Calculated properties

Compound & Symmetry & Functional & Remark & Result \\
\hline
Cs$_{2}$Cu$_{3}$F$_{12}$Zr & P2$_{1}$/m & DFT (r2SCAN) & - & net magnetic moment μ 0.06 μB/atom \\
Ir$_{4}$Sc$_{3}$Ti & P4/mmm & DFT (r2SCAN) & - & CIE L* 75; a* coordinate in CIELAB color space 7; b* coordinate in CIELAB colour space 5; CIELAB chroma C* 8 \\
Ca$_{2}$Ga$_{3}$Pd$_{2}$ & C2/m & DFT (r2SCAN) & metallic, and in good metals electrons carry most of the heat & B/G ratio 2.09; longitudinal wave velocity 4.38 km/s; v$_{t}$ 2.37 km/s; Debye velocity 2.65 km/s; Debye temperature θ$_{D}$ 290 K; minimal lattice thermal conductivity (k$_{min}$) 0.69 W m⁻¹ K⁻¹ \\
NbVW & P3m1 & DFT-PBEsol & - & wavenumber of the lowest-lying optical phonon at the Brillouin zone centre (negative if imaginary) 164.9 1/cm; basal-plane resistivity due to electron-phonon scattering at 300 K 13.77 μΩ·cm; phonon-limited resistivity along the c axis at 300 K 13.37 μΩ·cm; electron-phonon coupling strength λ 0.633; electron mean free path at 300 K 5.126 nm \\
AgAuInTi & I$\bar{4}$m2 & DFT (r2SCAN) & - & calculated VBM–CBM gap 0.00 eV \\
Ba$_{4}$Bi$_{2}$O & I4mm & G0W0 with spin-orbit coupling & - & calculated VBM–CBM gap 0.88 eV \\
O$_{6}$SnSr$_{2}$Y & P2$_{1}$/c & DFT (r2SCAN) & - & D(E$_{F}$) 0.54 per eV per atom \\
CuPd$_{2}$Sn & Fm$\bar{3}$m & DFT-PBEsol & - & average volume per atom 15.1 Å^3/atom \\
Cl$_{6}$Na$_{4}$Sr & Cmcm & hybrid DFT (HSE06) & - & calculated VBM–CBM gap 6.49 eV \\
GaAsO$_{4}$·H$_{2}$O & C2/c & hybrid DFT (HSE06) & - & calculated VBM–CBM gap 5.17 eV \\
CaO$_{4}$Ti$_{2}$ & Pmmn & r2SCAN+U & - & DOS effective mass m$_{d}$* of the conduction band 5.7 m₀; conduction-band effective DOS at 300 K 3.4e+20 cm^-3; CB1–CB2 separation within the CBM spin channel 0.00 eV; effective mass (holes) 6.3 m₀; DOS effective mass m*$_{DOS}$ (holes) 17 m₀; effective density of states in the valence band at 300 K 1.7e+21 cm^-3 \\
BaBi2S4 & Cmcm & DFT (r2SCAN) & doubtful & directionally averaged hole effective mass (harmonic mean) 0.448 m₀ \\
Al$_{2}$CdN$_{4}$Si & Pmn2$_{1}$ & hybrid DFT (HSE06) & - & calculated direct band gap 4.02 eV; calculated E$_{g}$ (with SOC) 3.75 eV \\
Zr2B & R3m & DFT (r2SCAN) & - & D(E$_{F}$) 0.59 per eV per atom \\
F$_{5}$Ga$_{2}$OW & I4mm & PET-OMat-S (machine-learned potential) & - & average volume per atom 19.4 Å^3/atom \\
FeNb$_{4}$S$_{8}$ & P6$_{3}$/mmc & DFT (r2SCAN) & - & G 57.5 GPa; Young's modulus 139 GPa; transverse contraction ratio 0.21; mass density 4.81 g cm⁻³; bulk modulus under hydrostatic loading 76.8 GPa; universal anisotropy index A^U 0.45 \\